DFT results

We ran PBEsol+DMFT on Co2TaSi2 [I4/mmm] (-2.4% biaxial strain in the (100) plane) and found that its max. long-lived d moment (PM state) is 0.111 μB, its max. instantaneous d moment is 1.325 μB and its m*/m_band is 1.217. When titanium-site hafnium in Al2Co2IrRhTi2 [P-4m2, No. 115] (1 in 8) is calculated with PBEsol+DMFT, the max. long-lived d moment (PM state) is 0.666 μB and the max. instantaneous d moment is 1.550 μB.